| Crystal | Space group | Case | Functional | Result |
|---|---|---|---|---|
| Li2LaPrO2Se2 | P4mm, No. 99 | - | r2SCAN shifted to the HSE06 gap | static index of refraction (electronic only) 2.24; ε∞ 5.03; refractive index at a wavelength of 589 nm 2.33; long-wavelength birefringence 0.074; double refraction for 589 nm light 0.083; Abbe value 19 |
| ZrPN3 | C2/c, No. 15 | - | r2SCAN | conduction-band Fröhlich electron–phonon coupling constant 1.28; polaron binding energy E_pol (electron) 104 meV; electron polaron effective mass 1.0 mₑ; Frohlich coupling strength for holes 1.66; binding energy of the hole polaron 138 meV; effective mass of the hole polaron 1.9 mₑ |
| uzonite (As4S5) | - | F interstitial (F_i) | the study of a defect (r2SCAN+rVV10, against HSE06's band edges) | E_form (mid-gap Fermi level, growth conditions favoring the defect) 0.98 eV; interstitial E_f at EF = Eg/2 (elemental chemical potential) -2.04 eV |
| ScCuBi2 | P4/nmm | - | r2SCAN | hyperbolic bandwidth 0.00 eV; absorptive part ε2 of the interband dielectric function averaged from 800 to 2500 nm 35 |
| P63/mmc Ru(0001) on I4/mcm TiSb2(112) | - | - | r2SCAN+rVV10 | interface separation energy 3.33 J/m^2; shortest interfacial contact distance 2.58 Å; work function difference (film minus the substrate) 0.540 eV |
| NaSc(HPO4)2 | Cc, No. 9 | (010) surface plane, HO termination above 2 O, O, H, half a layer of P, PO, O and HO, from the bulk band edges | HSE06 | valence band maximum below the vacuum level 8.7 eV |
| Pd4Ag | Immm | - | r2SCAN | electric field gradient Vzz at Ag 1.28 ×10²¹ V/m²; electric field gradient asymmetry η at the silver nucleus 0.15 |
| YIn4Cl7 | C2/m, No. 12 | - | r2SCAN+rVV10 | formation enthalpy -1.5 eV per atom |